Computed values

compound  space group  method  result
Au3In2Sn2  C2/m  r2SCAN  ε2 at 3 eV excluding the intraband (Drude) term 8.6; ε2 at 5 eV excluding the intraband (Drude) term 3.3
Sr2Pt3SnGe4  P-4m2  r2SCAN  ε2 at 3 eV excluding the intraband (Drude) term 10; ε2 at 5 eV excluding the intraband (Drude) term 7.9
YScGa  P-62m  r2SCAN  ε2 at 3 eV excluding the intraband (Drude) term 9.3; ε2 at 5 eV excluding the intraband (Drude) term 7.1
La2GaP  Cmcm  r²SCAN+rVV10  ε2 at 3 eV excluding the intraband (Drude) term 9.0; ε2 at 5 eV excluding the intraband (Drude) term 8.4
YCoRh2B  P4/mmm  r2SCAN  ε2 at 3 eV excluding the intraband (Drude) term 13; ε2 at 5 eV excluding the intraband (Drude) term 9.5
Cr3Fe  Cmmm  r2SCAN  ε2 at 0.5 eV excluding the intraband (Drude) term 32; ε2 at 0.75 eV excluding the intraband (Drude) term 41; ε2 at 1 eV excluding the intraband (Drude) term 36; ε2 at 1.25 eV excluding the intraband (Drude) term 30; ε2 at 1.5 eV excluding the intraband (Drude) term 23; ε2 at 2 eV excluding the intraband (Drude) term 24
HfTa2AlC2  P63/mmc  r2SCAN  ε2 at 0.5 eV excluding the intraband (Drude) term 18; ε2 at 0.75 eV excluding the intraband (Drude) term 20; ε2 at 1 eV excluding the intraband (Drude) term 21; ε2 at 1.25 eV excluding the intraband (Drude) term 21; ε2 at 1.5 eV excluding the intraband (Drude) term 19; ε2 at 2 eV excluding the intraband (Drude) term 21
MoCrAl2B2  Amm2  r2SCAN  ε2 at 0.5 eV excluding the intraband (Drude) term 19; ε2 at 0.75 eV excluding the intraband (Drude) term 19; ε2 at 1 eV excluding the intraband (Drude) term 16; ε2 at 1.25 eV excluding the intraband (Drude) term 13; ε2 at 1.5 eV excluding the intraband (Drude) term 14; ε2 at 2 eV excluding the intraband (Drude) term 21
V4Zn  I4/mmm  r2SCAN  ε2 at 3 eV excluding the intraband (Drude) term 21; ε2 at 5 eV excluding the intraband (Drude) term 7.3
Y3Mg3PdCuGa  P-6  r2SCAN  ε2 at 0.5 eV excluding the intraband (Drude) term 57; ε2 at 0.75 eV excluding the intraband (Drude) term 55; ε2 at 1 eV excluding the intraband (Drude) term 28; ε2 at 1.25 eV excluding the intraband (Drude) term 25; ε2 at 1.5 eV excluding the intraband (Drude) term 24; ε2 at 2 eV excluding the intraband (Drude) term 22
MgNi3Al2  P4/mmm  r2SCAN  ε2 at 3 eV excluding the intraband (Drude) term 9.4; ε2 at 5 eV excluding the intraband (Drude) term 7.5
NbNiRh  Amm2  r2SCAN  ε2 at 0.5 eV excluding the intraband (Drude) term 81; ε2 at 0.75 eV excluding the intraband (Drude) term 61; ε2 at 1 eV excluding the intraband (Drude) term 45; ε2 at 1.25 eV excluding the intraband (Drude) term 36; ε2 at 1.5 eV excluding the intraband (Drude) term 33; ε2 at 2 eV excluding the intraband (Drude) term 31